Simulation summary

allochalcoselite (PbCu$_{6}$O$_{8}$Se$_{2}$Cl$_{5}$) by r2SCAN+U+rVV10 => main component V$_{zz}$ of the EFG tensor at Pb -25.2 ×10²¹ V/m², EFG asymmetry (Pb) 0.23
monoclinic Ga$_{2}$Zn$_{3}$Ag$_{8}$ in C2/m by r2SCAN => main component V$_{zz}$ of the EFG tensor at Ga 3.72 ×10²¹ V/m², EFG asymmetry (Ga) 0.88, magnitude of C$_{Q}$(Ga) 15.4 MHz, position of the highest-frequency peak in the gallium NQR spectrum 8.62 MHz
tetragonal NbNiO$_{4}$ in I4$_{1}$md by r2SCAN+U => main component V$_{zz}$ of the EFG tensor at Ni -3.32 ×10²¹ V/m², EFG asymmetry (Ni) 0.38, magnitude of C$_{Q}$(Ni) 13.0 MHz, position of the highest-frequency peak in the nickel NQR spectrum 6.65 MHz, main component V$_{zz}$ of the EFG tensor at Nb -8.99 ×10²¹ V/m², EFG asymmetry (Nb) 0.25
trigonal Al$_{6}$RhMg$_{2}$ in P-3m1 by r2SCAN => main component V$_{zz}$ of the EFG tensor at Mg 0.99 ×10²¹ V/m², EFG asymmetry (Mg) 0.00, magnitude of C$_{Q}$(Mg) 4.74 MHz, position of the highest-frequency peak in the magnesium NQR spectrum 1.42 MHz, main component V$_{zz}$ of the EFG tensor at Rh -4.15 ×10²¹ V/m², EFG asymmetry (Rh) 0.00
tetragonal HgLi$_{4}$ in I4/m by r2SCAN => main component V$_{zz}$ of the EFG tensor at Li 0.06 ×10²¹ V/m², magnitude of C$_{Q}$(Li) 0.058 MHz, position of the highest-frequency peak in the lithium NQR spectrum 0.030 MHz
rhombohedral CeNiB$_{2}$O$_{6}$ in R-3 by r2SCAN+U => main component V$_{zz}$ of the EFG tensor at Ni -0.114 ×10²¹ V/m², EFG asymmetry (Ni) 0.03, magnitude of C$_{Q}$(Ni) 0.445 MHz, position of the highest-frequency peak in the nickel NQR spectrum 0.223 MHz, main component V$_{zz}$ of the EFG tensor at B 2.71 ×10²¹ V/m², EFG asymmetry (B) 0.00
MgSeO4 in Cmce by r2SCAN => main component V$_{zz}$ of the EFG tensor at Mg 0.61 ×10²¹ V/m², EFG asymmetry (Mg) 0.50, magnitude of C$_{Q}$(Mg) 2.92 MHz, position of the highest-frequency peak in the magnesium NQR spectrum 0.838 MHz, main component V$_{zz}$ of the EFG tensor at Se 2.85 ×10²¹ V/m², EFG asymmetry (Se) 0.48
tetragonal Pd$_{3}$SrSi in P4/nmm by r2SCAN => main component V$_{zz}$ of the EFG tensor at Sr 0.68 ×10²¹ V/m², EFG asymmetry (Sr) 0.00, magnitude of C$_{Q}$(Sr) 5.02 MHz, position of the highest-frequency peak in the strontium NQR spectrum 0.836 MHz, main component V$_{zz}$ of the EFG tensor at Si -3.10 ×10²¹ V/m², EFG asymmetry (Si) 0.00